First-principles data

- K4PN3 (space group R3): r2SCAN+rVV10 total magnetic moment 0.00 μB per formula unit
- Sc2BaF8 (space group Amm2): DFT (r2SCAN) total magnetic moment 0.00 μB/formula unit
- Cr2CaBa2O7 (space group Cmcm): DFT (r2SCAN) (remark: another spin order may be lower) total magnetic moment 4.00 μB per formula unit
- RuSrN2 (space group P4/mmm): DFT (r2SCAN) net moment per formula unit 0.00 μB
- ZnFeF5 (space group P-1): r2SCAN+U total magnetic moment 0.00 μB/formula unit
- NbFeNaSe3 (space group P21/m): DFT (r2SCAN) net moment per formula unit 0.00 μB
- Sr3La5In8 (space group Pm-3m): r2SCAN+rVV10 magnetic moment 0.94 μB/formula unit
- Ag2F3 (space group C2/c): DFT (r2SCAN) total spin moment 0.00 μB/formula unit